Simulation summary

stannite Cu2CdGeS4 was studied in DFT (r2SCAN), where its frequency of the highest polar LO mode equals 388 1/cm. Within r2SCAN+rVV10 with HSE06 band edges, a tetragonal lanthanum oxyfluoride (100)/cubic barium stannate (110) junction, fit 2 is found to have a VBM of LaOF relative to BaSnO3 of 0.490 eV and a CBM of LaOF relative to BaSnO3 of 4.30 eV. Nd2Co5B2 in Cmcm, No. 63 was studied in DFT (r2SCAN), where its d_NN(Co–B) equals 2.01 Å, its minimum Co–Co interatomic distance equals 2.51 Å and its d_NN(Nd–Co) equals 2.88 Å. A Zr-on-Sc substitution (Zr(Sc)) in amorphous Sc2O3 (arithmetic mean over sites) was studied in DFT (r2SCAN) (remark: the same calculation in HSE06 failed its lab check; a learned potential made the glass), where its donor level (+1/0) above E_v equals 3.89 eV and its acceptor level (0/-1) above E_v equals 4.08 eV. Within r2SCAN+rVV10 with HSE06 band edges, Te on Ga's site in Ga2Te3 in Cc (site 4a at 0.03 0.25 0.5) is found to have a donor level (+1/0) above E_v of 0.29 eV, a donor level (+1/0) below E_c of 1.06 eV, an acceptor level (0/-1) above E_v of 0.42 eV, an acceptor level (0/-1) below E_c of 0.93 eV, a double acceptor level (-1/-2) above E_v of 1.23 eV and a double acceptor level (-1/-2) below E_c of 0.12 eV. Within HISS+SOC, BaZnOTe in P3m1, No. 156 is found to have a lowest q = 0 optical phonon frequency ν_opt (minus sign if imaginary) of 69.75 1/cm. WS8Cl6 in P-1, No. 2 was studied in r2SCAN+rVV10, where its minimum S–S interatomic distance equals 2.05 Å and its d_NN(W–Cl) equals 2.28 Å. Ba2AuGa3 in Fmmm, No. 69 was studied in DFT (r2SCAN), where its unscreened intraband plasma energy equals 3.41 eV, its smallest eigenvalue of the unscreened plasma frequency tensor equals 1.76 eV, its position of the lowest plasmon resonance equals 9.87 eV, its −ε_1/ε_2 at 633 nm equals 0.52, its solar-weighted absorptance of an optically thick sample equals 47 % and its luminous transmittance T_lum for a 10 nm thin film equals 49 %. Mn2Fe3Nb(PO4)6 in R3 was studied in r2SCAN+U, where its occupation n_3p per P atom equals 1.0, its band center ε_3p − E_VBM of occupied P states equals -5.62 eV, its occupation n_2p per O atom equals 5.1 and its band center ε_2p − E_VBM of occupied O states equals -3.44 eV. Y2Ni4GeP3 in P4mm was studied in DFT (r2SCAN), where its elastic constant C11 equals 267 GPa, its elastic constant C12 equals 71.9 GPa, its elastic constant C13 equals 104 GPa, its elastic constant C33 equals 242 GPa, its elastic constant C44 equals 100 GPa and its elastic constant C66 equals 61.3 GPa. Within r2SCAN+rVV10 with HSE06 band edges, a cubic NbRuSb (110)/tetragonal cadmium silicon arsenide (101) junction is found to have a VBM of NbRuSb relative to CdSiAs2 of 0.153 eV and a CBM of NbRuSb relative to CdSiAs2 of -0.307 eV. Within r2SCAN+rVV10, C14H20N2O2S in P21 is found to have an avg. Bader vol. (C) of 9.2 Å³, an avg. Bader vol. (H) of 6.1 Å³, an avg. Bader vol. (O) of 18.5 Å³, an avg. Bader vol. (N) of 12.7 Å³ and an avg. Bader vol. (S) of 5.4 Å³. Within DFT (r2SCAN), La2Cu3Si3 in Amm2, No. 38 is found to have an interband ε_2 averaged over 800–2500 nm of 26. Within DFT (r2SCAN), the (10-1) surface of Na2Zn(OH)4 in P21/c (ending in NaO over H) is found to have an occupied surface-state energy referenced to the valence band top of 0.15 eV and an isotropic surface stress f (tensile positive) of 0.1 N/m. Within hybrid DFT (HSE06), Zn2GaPN4 in I-4, No. 82 is found to have an atomic volume of 10.6 Å^3/atom. Within DFT (r2SCAN), BaSrTi2N4 in P4mm, No. 99 (for T = 600 K) is found to have a lattice thermal conductivity κ_L of 3.8 W m-1 K-1, a κ_lat without phonon-isotope scattering of 3.8 W m-1 K-1, a κ_ph with boundary scattering for 100 nm grains of 3.1 W m-1 K-1, a lattice heat diffusivity of 1.5 mm²/s, an isochoric heat capacity per unit volume of 2.53 MJ/(m³ K) and a heat-capacity-weighted anharmonic phonon linewidth as a percentage of frequency of 4.0. Within hybrid DFT (HSE06), the complex formed by a N-on-O substitution and a F-on-O substitution (N(O)–F(O)) in cubic Y2O3 (remark: F_O–N_O(+5) may not be converged) is found to have an E_b for F(O)^+1 + N(O)^+4 → (F(O)–N(O))^+5 (> 0 is attractive) of -1.12 eV. Within DFT (r2SCAN), Zr8Fe2Rh in C2/m, No. 12 is found to have an electronic density of states at the Fermi level N(E_F) of 0.69 per eV per atom. A Mn-on-Zr substitution (Mn(Zr)) in ZrP2O7 in Pnnm, No. 58 (Δμ at the growth limit of lowest defect ΔH_f) was studied in r2SCAN with HSE06 band edges (remark: further charges may be stable; The perfect crystal gains by a distortion that a defect or a carrier set off in another calculation, so it is probably unstable at 0 K, and these numbers are for the undistorted form), where its defect formation energy at the valence band maximum (q = +3) equals 2.16 eV, its defect formation energy at the valence band maximum (q = +1) equals 1.64 eV, its defect formation energy at the valence band maximum (q = 0) equals 1.55 eV, its defect formation energy at the valence band maximum (q = -1) equals 3.84 eV and its defect formation energy at the valence band maximum (q = -2) equals 7.34 eV. Dy5Tl3 in P63/mcm, No. 193 was studied in DFT (r2SCAN), where its imaginary part of the dielectric constant due to interband transitions at 3 eV equals 8.0 and its imaginary part of the dielectric constant due to interband transitions at 5 eV equals 9.9. Sr5Ti5O13 in P-1, No. 2 was studied in r2SCAN+U, where its elastic constant C11 equals 241 GPa, its elastic constant C12 equals 94.0 GPa, its elastic constant C13 equals 81.9 GPa, its elastic constant C22 equals 250 GPa, its elastic constant C23 equals 88.1 GPa and its elastic constant C33 equals 230 GPa. Within r2SCAN+U shifted to the HSE06 gap, BaSr3Co4O12 in P1 is found to have a refractive index at 30° from [001] at a wavelength of 589 nm of 2.36, a refractive index at 589 nm for light polarized at 28° to b of 2.37 and a real part of the refractive index at 589 nm with the electric field 9° off the a axis of 2.74. Within optPBE-vdW, the (100) surface of Cu2InAlTe4 in I-42m, No. 121 (6.1 Å thick layer) (remark: doubtful: it includes the strain energy of another functional's geometry) is found to have an E_surf of 0.48 J/m^2. Within hybrid DFT (HSE06), Tl2MoO2S2 in C2/c is found to have a ΔH_f of -1.03 eV atom⁻¹. SrCa5Sb4 in C2/m was studied in r2SCAN+rVV10, where its modulus of rigidity (G) equals 15.2 GPa, its Young's modulus of elasticity equals 39.2 GPa, its ν equals 0.29, its density ρ equals 3.74 g/cm³, its inverse volume compressibility equals 26.0 GPa and its universal anisotropy index A^U equals 4.1. Within DFT (r2SCAN), PtAlCrO6 in P42nm is found to have a d_NN(Cr–O) of 1.88 Å, a d_NN(Al–O) of 1.89 Å and a d_NN(Pt–O) of 1.95 Å. Within r2SCAN+SOC, free holes in K3SiTe3 in C2/m, No. 12 is found to have a Seebeck coefficient (1e+18 cm⁻³ doping, 300 K) of 504 μV K⁻¹, a Seebeck coefficient (1e+19 cm⁻³ doping, 300 K) of 309 μV K⁻¹, a Seebeck coefficient (1e+20 cm⁻³ doping, 300 K) of 136 μV K⁻¹ and a Seebeck coefficient (1e+21 cm⁻³ doping, 300 K) of 38 μV K⁻¹. Within r2SCAN+U, Na2Co(SeO4)2·2H2O in P-1, No. 2 is found to have an elastic constant C24 of 4.9 GPa, an elastic constant C25 of 1.6 GPa, an elastic constant C26 of 6.6 GPa, an elastic constant C34 of 9.3 GPa, an elastic constant C35 of -2.1 GPa and an elastic constant C36 of -1.0 GPa. Within DFT (r2SCAN), Cu12Zn3Ga in P4/mmm, No. 123 is found to have an average QTAIM charge of Cu of -0.08 e, an average QTAIM charge of Zn of 0.23 e and an average QTAIM charge of Ga of 0.25 e. Within hybrid DFT (HSE06), Cs2LaCuCl6 in Fm-3m, No. 225 is found to have a computed band gap of 4.16 eV. TlTm(SO4)2 in C2/m, No. 12 was studied in DFT (r2SCAN), where its main component V_zz of the EFG tensor at Tl equals -3.32 ×10²¹ V/m², its asymmetry parameter η of the Tl EFG tensor equals 0.01, its main component V_zz of the EFG tensor at S equals -3.05 ×10²¹ V/m², its asymmetry parameter η of the S EFG tensor equals 0.11, its abs(C_Q) for S equals 5.11 MHz and its highest nuclear quadrupole resonance frequency of sulfur equals 2.56 MHz. Within hybrid DFT (HSE06), W4PCl11 in P1, No. 1 is found to have a computed band gap of 1.30 eV.